DFT results

silver aluminium sulfide (space group P3m1), +0.75% uniaxial strain along [0001]
functional: GW (G0W0 from PBE)
calculated lowest direct band-gap energy E_dir: 2.828 eV
experiment: unstrained AgAlS2 (chalcopyrite, I-42d): band gap 3.13 eV

Li2Ni3RuO8 (space group R-3)
functional: r2SCAN
volume per atom: 9.9 Å3/atom

CuAu-ordered Ga0.5Al0.5As, -0.8% uniaxial strain along [001]
functional: AM05
volume per atom: 22.8 Å3/atom

CrBO3 (space group R-3c)
functional: r2SCAN+rVV10
maximum local magnetic moment: 2.44 μB
net magnetization: 0.00 T
energy of the lowest non-ferromagnetic order relative to the ferromagnetic state: -4 meV per magnetic atom

FeVSb (space group F-43m)
functional: PBE
density: 7.81 g cm⁻³
formation energy with respect to competing phases: -84 meV per atom
E_coh: 4.54 eV/atom

zincblende silicon carbide, +1.5% uniaxial strain along [111]
functional: PBEsol
B_0: 212 GPa
experiment: unstrained SiC (cubic, F-43m): bulk modulus 225 GPa

Al2Ni4Sc3Si2 (space group Immm)
functional: PBE
B_0: 124 GPa

Ru3Ta (space group Pm-3m)
functional: r2SCAN
density: 13.85 g cm⁻³
E_coh: 6.91 eV/atom
electronic DOS g(E_F): 1.02 per eV per atom

α-zirconium (space group P6_3/mmc)
functional: PBE
DOS within ~0.2 eV of E_F: 1.014 states/eV per atom
average Fermi velocity: 2.912 10⁵ m/s
ħω_p (directional average): 3.949 eV
in-plane Drude plasma frequency: 3.797 eV
intraband plasma frequency ω_p (E ∥ c): 4.236 eV
ρ × λ (directional average): 13.62 10⁻¹⁶ Ω m²

Y2Ca2Te5 (space group R-3m)
functional: r2SCAN+rVV10
volume per atom: 33.7 Å3/atom

VHf2N3 (space group P-3m1)
functional: PBEsol
remark: doubtful
lowest zone-center optical phonon frequency (negative if imaginary): 110.5 1/cm

GaIn2P3 (space group P3m1)
functional: GW (G0W0 from PBE)
calculated lowest direct band-gap energy E_dir: 1.228 eV

LaIn3 (space group Pm-3m), +3% uniaxial strain along [110]
functional: PBEsol
density: 7.592 g cm⁻³
average distance from each atom to its closest neighbor: 3.309 angstrom
shortest In–neighbor distance in the first coordination shell: 3.309 angstrom
largest In–ligand distance in the first coordination shell: 3.427 angstrom
mean transverse strain ε_trans: -0.750 %

ZnSiN2 (space group R-3m)
functional: SevenNet-l3i5 (machine-learned potential)
volume per atom: 8.9 Å3/atom

Ra3Pd2PtCd3 (space group P-62m)
functional: PBE
volume per atom: 29.2 Å3/atom

nickel selenide (space group P4/nmm), atomically thin sheet, 1 layer
functional: PBE+D3(BJ)
remark: doubtful
enthalpy of formation: -0.05 eV/atom